First-principles data

r2SCAN+rVV10 run on rhombohedral Cs3Lu2Cl9 (#167) finished: occupied Cl 3p band center relative to the valence band maximum = -1.10 eV
mBEEF run on monoclinic BiGaO3 (#14), (001) slab, 11.3-Å-thick slab (remark: doubtful: it includes the strain energy of another functional's geometry) finished: specific surface energy = 0.41 J/m²
r²SCAN run on monoclinic Ca2Rh2In3 (#12) finished: reflectance trough wavelength = 480 nm, reflectance at the dip = 46 %
r2SCAN+U run on Mo2O4(PO4) (P212121) finished: average Bader volume per Mo atom = 8.8 Å³, average Bader volume per P atom = 2.8 Å³, average Bader volume per O atom = 15.3 Å³